Simulation summary

We ran PET-MAD-S 1.6 (machine-learned potential) on Cd3Zn3S2Se4 (P3m1) and found that its volume of the conventional unit cell (Z = 1) is 295.2 Å³ and its volume per atom is 24.60 Å³.

We ran MACE-MPA-0+D3(BJ) (machine-learned potential) on InGa3P3As (Amm2) and found that its volume of the conventional unit cell is 356.5 Å³, its number of formula units Z is 2 and its volume per atom is 22.28 Å³.